Calculated properties

[DFT-r2SCAN] monoclinic Co3Ag4Cu in P2/m: conventional cell volume = 115.9 Å³, number of atoms in the cell = 8
[r2SCAN+D4] tetragonal AgCu in P4/mmm: unit cell volume = 141.6 Å³, number of formula units Z = 5
[MACE-MPA-0 (machine-learned potential)] tetragonal In2Ag2SnSb in P4mm: conventional cell volume (6 atoms) = 149.9 Å³
[PET-OMat-S (machine-learned potential)] cubic diamond (C): unit cell volume = 45.65 Å³, number of atoms in the cell = 8
[DFT-r2SCAN] orthorhombic Ca2Hf3ZrIr4 in C222: unit cell volume = 441.1 Å³, number of atoms in the cell = 20
[DFT-r2SCAN] Tb3WO6(BO3) in P63: unit-cell volume = 333.8 Å³, number of atoms in the cell = 28
[DFT-PBEsol] layered perovskite Sr2MoO4 in I4/mmm: unit-cell volume (Z = 2) = 193.3 Å³
[MACE-MPA-0 (machine-learned potential)] monoclinic ordered Mg0.25Zn0.75Te in Pm: conventional cell volume (8 atoms) = 249.0 Å³
[DFT-r2SCAN] monoclinic MgHf2Ta2C2 in Cm: volume of the unit cell = 2020 Å³, number of formula units Z = 18
[DFT-r2SCAN] monoclinic Li2NiCu2Zn in C2/m: unit-cell volume (Z = 2) = 160.7 Å³
[mBEEF] Cu5Si in R32: cell volume (hexagonal axes) = 203.7 Å³, number of formula units Z = 3
[r2SCAN+rVV10] Sc2S3 in P-3m1: conventional cell volume = 107.7 Å³, number of atoms in the cell = 5, volume per atom = 21.54 Å³
[DFT-r2SCAN] monoclinic K4Sc5S10 in C2/m: unit-cell volume = 910.5 Å³, number of atoms in the cell = 38, volume per atom = 23.96 Å³
[LAK] cubic SrBF4I in F-43m: unit-cell volume = 497.9 Å³, number of atoms in the cell = 28
[DFT-r2SCAN] triclinic Sc3CuO6 in P-1: unit cell volume = 108.0 Å³, number of atoms in the cell = 10
[r2SCAN+U] monoclinic Ni11V2O16 in Cm: unit cell volume (Z = 2) = 568.4 Å³, volume per atom = 9.800 Å³
[DFT (LDA)] chalcopyrite MgSiP2 in I-42d: unit cell volume (Z = 4) = 324.2 Å³
[DFT-PBEsol] CuPt-ordered Ga2PAs in R3m: unit cell volume (hexagonal axes) = 261.6 Å³, number of atoms in the cell = 12
[rVV10] monoclinic Bi4S3Se3 in Pm: unit cell volume = 555.6 Å³, number of formula units Z = 2
[r2SCAN+rVV10] monoclinic K2PmHoTe4 in P2/m: unit-cell volume (Z = 1) = 283.8 Å³
[r2SCAN+rVV10] LaGaSb2 in P6/mmm: unit cell volume (Z = 6) = 655.2 Å³, volume per atom = 27.30 Å³
[PET-OMAD-S (machine-learned potential)] trigonal InCu2 in P-3m1: unit cell volume = 45.68 Å³, number of formula units Z = 1, volume per atom = 15.23 Å³
[DFT-PBEsol] orthorhombic NbMo3 in Immm: volume of the unit cell (16 atoms) = 252.9 Å³
[DFT-r2SCAN] cubic Cs2TlInF6 in Fm-3m: volume of the unit cell = 845.7 Å³, number of atoms in the cell = 40
[DFT-PBE] Pr3CoNi in Pnnm: conventional cell volume (20 atoms) = 503.4 Å³, volume per atom = 25.17 Å³
[SCAN+rVV10] Cd2STe in Pmn21: unit cell volume (8 atoms) = 234.5 Å³
[DFT-r2SCAN] SrZr(BO3)2 in R-3: conventional cell volume (hexagonal axes, Z = 3) = 367.5 Å³
[optB88-vdW] monoclinic SnSSe in Cc: conventional cell volume (12 atoms) = 350.6 Å³
[DFT-r2SCAN] orthorhombic Ti2TaSi6 in C222: unit cell volume = 254.0 Å³, number of atoms in the cell = 18
[r2SCAN+U] Sr2MnTcO6 in P-3m1: volume of the unit cell = 247.8 Å³, number of atoms in the cell = 20
[PET-OMat-S (machine-learned potential)] hexagonal ordered Hf0.5Ti0.5N in P-6m2: cell volume V (4 atoms) = 43.93 Å³
[r2SCAN+rVV10] cubic Pd6TeS8 in Fm-3m: volume of the conventional unit cell = 1392 Å³, number of atoms in the cell = 60, volume per atom = 23.20 Å³